Calculated properties

r2SCAN meta-GGA gives Ca7Sn3N2 in Cmmm a unit cell volume (Z = 2) of 577.0 Å³.
B3PW91 gives ZrMnCoGe in F-43m a cell volume V of 216.2 Å³, a number of atoms in the cell of 16 and a volume per atom of 13.51 Å³.